Formula & Symmetry & Case & Method & Mean atomic volume [Å³/atom] \\
\hline
ordered Hf0.5Zr0.5GeO4 & Cm & pressure: 5 GPa & r2SCANh+SOC & 11.8 \\
ordered MoSSe0.5Te0.5 & P3m1 & - & rVV10 & 20.9 \\
Zr2VSi2 & P4/mbm & - & PET-OMat-S (machine-learned potential) & 17.1 \\
FeCo2Ga3 & P4/mmm & (001) biaxial strain, ε = +1% & DFT-PBEsol & 11.6 \\